Calculated properties

PbBe2ZnSe4 (Pm) was studied in PBEsol+D3(BJ) (remark: doubtful: it includes the strain energy of another functional's geometry), where its enthalpy of formation equals -0.45 eV atom⁻¹. trigonal Li2TiCl6 (P-31m, No. 162) was studied in r2SCAN+rVV10, where its enthalpy of formation equals -2.00 eV atom⁻¹. orthorhombic Ni6Pd2Hg2Zn5Al2 (Cmmm, No. 65) was studied in r2SCAN, where its enthalpy of formation equals -0.36 eV atom⁻¹. monoclinic Sn2Bi2Te5 (Cm, No. 8) was studied in PBEsol, where its enthalpy of formation equals -0.20 eV atom⁻¹.